Be₂SiP₂S (space group I4̄m2) (carriers: holes, per-atom: 0.1) was studied in r²SCAN, where its superconducting critical temperature Tc at a hole concentration of 0.1 per atom in r2SCAN equals 6.1 K, its superconducting Tc from an anisotropic r2SCAN calculation at a hole concentration of 0.1 per atom equals 6.5 K, its e-ph coupling parameter for 0.1 doped holes per atom using the r²SCAN functional equals 0.62 and its r2SCAN ωln for hole doping of 0.1 per atom equals 24.2 meV.